{"formula": "TiPd5P", "sg": "P4/mmm", "xc": "r²SCAN", "elastic stiffness C11 [GPa]": 244, "elastic stiffness C12 [GPa]": 178, "elastic stiffness C13 [GPa]": 141, "elastic stiffness C33 [GPa]": 272, "elastic stiffness C44 [GPa]": 65.2, "elastic stiffness C66 [GPa]": 94.9}
{"formula": "CaCu2F8", "sg": "I422", "xc": "r²SCAN", "elastic stiffness C11 [GPa]": 42.4, "elastic stiffness C12 [GPa]": 39.8, "elastic stiffness C13 [GPa]": 27.4, "elastic stiffness C33 [GPa]": 82.3, "elastic stiffness C44 [GPa]": 2.4, "elastic stiffness C66 [GPa]": 25.9}
{"formula": "Ca8CuSn2", "sg": "C2/m", "xc": "r²SCAN", "elastic stiffness C11 [GPa]": 42.8, "elastic stiffness C12 [GPa]": 22.5, "elastic stiffness C13 [GPa]": 13.9, "elastic stiffness C22 [GPa]": 58.8, "elastic stiffness C23 [GPa]": 21.0, "elastic stiffness C33 [GPa]": 43.4}
{"formula": "Ni2AlP", "sg": "P21/c", "xc": "r²SCAN", "elastic stiffness C44 [GPa]": 121, "elastic stiffness C55 [GPa]": 116, "elastic stiffness C66 [GPa]": 88.5, "elastic stiffness C15 [GPa]": 3.7, "elastic stiffness C25 [GPa]": -7.2, "elastic stiffness C35 [GPa]": 5.5}
{"formula": "GdP5", "sg": "P21/m", "xc": "r²SCAN", "elastic stiffness C44 [GPa]": 38.1, "elastic stiffness C55 [GPa]": 40.5, "elastic stiffness C66 [GPa]": 42.8, "elastic stiffness C15 [GPa]": -19.2, "elastic stiffness C25 [GPa]": -0.5, "elastic stiffness C35 [GPa]": -13.7}
{"formula": "Ba2Ca2SbAsO", "sg": "I4mm", "xc": "r²SCAN+rVV10 and r²SCAN", "elastic stiffness C11 [GPa]": 95.4, "elastic stiffness C12 [GPa]": 34.5, "elastic stiffness C13 [GPa]": 22.7, "elastic stiffness C33 [GPa]": 82.6, "elastic stiffness C44 [GPa]": 22.8, "elastic stiffness C66 [GPa]": 54.9}
{"formula": "C7H11NO5", "sg": "P-1", "xc": "r²SCAN+rVV10", "elastic stiffness C24 [GPa]": -2.9, "elastic stiffness C25 [GPa]": 1.2, "elastic stiffness C26 [GPa]": 1.4, "elastic stiffness C34 [GPa]": -8.1, "elastic stiffness C35 [GPa]": -3.5, "elastic stiffness C36 [GPa]": 2.3}
{"formula": "Ca2NiSn2", "sg": "Pmmn", "xc": "r²SCAN", "elastic stiffness C44 [GPa]": 28.6, "elastic stiffness C55 [GPa]": 29.4, "elastic stiffness C66 [GPa]": 29.1}